Calculated properties

We ran r2SCAN+rVV10 on C12H32N2O9 (C2) and found that its mean Bader atomic volume of carbon is 7.7 Å^3, its mean Bader atomic volume of hydrogen is 5.0 Å^3, its mean Bader atomic volume of oxygen is 15.9 Å^3 and its mean Bader atomic volume of nitrogen is 11.7 Å^3.
When Ti2AlC on 4H-SiC(0001) is calculated with r2SCAN with HSE06 band edges (remark: this method failed its lab check), the n-type barrier height is 1.03 eV and the p-type barrier height is 2.11 eV.